Computed values

RbHg2ScTe4 (space group I222) by HSE06 -> volume of the unit cell (Z = 2) 654.2 Å³
Tl2SrMgCl6 (space group R-3) by r²SCAN+rVV10 -> cell volume (hexagonal axes, Z = 3) 842.4 Å³
ZnGaN<sub>2</sub> (space group R-3m) by r2SCAN -> cell volume V (hexagonal axes) 1118 Å³, number of atoms in the cell 96
BaZnBi<sub>2</sub> (space group I4/mmm) by r²SCAN+rVV10 -> volume of the conventional unit cell 506.9 Å³, number of atoms in the cell 16, volume per atom 31.68 Å³
BaAs<sub>2</sub>O<sub>6</sub> (space group P-31m) by r2SCAN -> unit cell volume 122.0 Å³, number of atoms in the cell 9, volume per atom 13.55 Å³
B2 caesium bromide by PET-OMAD-S (machine-learned potential) -> cell volume V (Z = 1) 76.12 Å³
ScTa<sub>3</sub> (space group Fm-3m) by sX-LDA -> unit cell volume (Z = 4) 289.1 Å³
RbNa<sub>2</sub>BN<sub>2</sub> (space group I4/mmm) by PBEsol -> volume of the conventional unit cell 188.1 Å³, number of atoms in the cell 12, volume per atom 15.67 Å³
ScNiNS (space group P4/mmm) by LDA -> unit cell volume 48.64 Å³, number of atoms in the cell 4, volume per atom 12.16 Å³
BaNi<sub>2</sub>As<sub>2</sub>O<sub>8</sub> (space group R-3) by CHGNet 0.3.0 (machine-learned potential) -> cell volume V (hexagonal axes, Z = 3) 530.2 Å³, volume per atom 13.60 Å³
LuCuSn (space group P63mc) by r2SCAN -> unit cell volume 122.4 Å³, number of formula units Z 2, volume per atom 20.40 Å³
CuPt-type InGaAs<sub>2</sub> by LDA -> unit cell volume (hexagonal axes, 12 atoms) 302.0 Å³, volume per atom 25.17 Å³
rocksalt lutetium monosulfide by PET-OMAD-S (machine-learned potential) -> volume of the unit cell (8 atoms) 150.1 Å³
TiCoAl<sub>2</sub> (space group R3m) by PET-OMat-S (machine-learned potential) -> unit cell volume (hexagonal axes, 12 atoms) 175.9 Å³
In<sub>2</sub>AlGaSbAs<sub>3</sub> (space group Cm) by LDA -> volume of the unit cell 419.0 Å³, number of formula units Z 2
alpha-cadmium(II) sulfate by r²SCAN+D3(BJ) -> cell volume (Z = 2) 144.5 Å³